## cubic Hf3SnH (Pm-3m, No. 221)
BEEF-vdW results
Poisson's ratio (Hill average): 0.361

## orthorhombic TaW3 (Immm, No. 71)
PBEsol results
Poisson's ratio (Hill average): 0.304
longitudinal speed of sound in a polycrystal: 4.992 km/s
transverse speed of sound in a polycrystal: 2.651 km/s
elastic Debye temperature: 349.4 K

## V6SiAs (Pm-3)
PBEsol results
Poisson's ratio (Hill average): 0.300
longitudinal speed of sound in a polycrystal: 7.114 km/s
transverse speed of sound in a polycrystal: 3.803 km/s
elastic Debye temperature: 542.5 K